| formula | space group | method | result |
|---|---|---|---|
| orthorhombic Nb₁₁Hf | Immm | DFT-r2SCAN | unit cell volume (24 atoms) 438.9 Å³ |
| tetragonal Zn₃Ti₂Si | P4/mmm | DFT-r2SCAN | unit cell volume (24 atoms) 348.7 Å³; volume per atom 14.53 Å³ |
| tetragonal NbLiK₂O₄ | I4̄ | DFT-r2SCAN | volume of the unit cell 259.7 Å³; number of atoms in the cell 16 |
| orthorhombic PtV₂ | Fmmm | rev-vdW-DF2 | cell volume V (12 atoms) 167.8 Å³ |
| monoclinic copper selenate (CuSeO₄) | P2₁/m | r2SCAN+rVV10 | cell volume V (Z = 2) 142.6 Å³ |
| monoclinic CuMgNaSe₂ | P2/c | DFT-r2SCAN | unit cell volume 235.6 Å³; number of atoms in the cell 10 |
| tetragonal Li₄SO | P4/mmm | PBE+D3(BJ) | unit cell volume (6 atoms) 67.48 Å³ |
| rhombohedral RuCoO₃ | R3c | r2SCAN+U | cell volume V (hexagonal axes) 310.5 Å³; number of formula units Z 6 |
| tetragonal GaNi₂Hf₂ | P4/mbm | DFT-r2SCAN | unit cell volume (Z = 2) 156.6 Å³; volume per atom 15.66 Å³ |
| rock-salt LaS | Fm-3m | revPBE+D3 | volume of the unit cell 194.4 Å³; number of formula units Z 4 |
| Zr6CuTe2 | P-62m | DFT-PBEsol | cell volume V (9 atoms) 187.3 Å³ |
| B1 zirconium nitride | - | DFT-PBE | conventional cell volume (Z = 4) 97.41 Å³; volume per atom 12.18 Å³ |